Computed values

| Crystal | Space group | Method | Result |
|---|---|---|---|
| Ni₈Si | I4/mmm | DFT (PBEsol) | volume of the unit cell 186.3 Å³; number of formula units Z 2 |
| magnesium silver antimonide | F4̄3m | DFT (LDA) | volume of the conventional unit cell (Z = 4) 261.4 Å³ |
| Bi₂CaSiO₆ | P1̄ | DFT (r2SCAN) | volume of the conventional unit cell 302.0 Å³; number of formula units Z 2 |
| Ag₅PS₄ICl | Pm | DFT (PBE) | unit cell volume (Z = 1) 281.8 Å³ |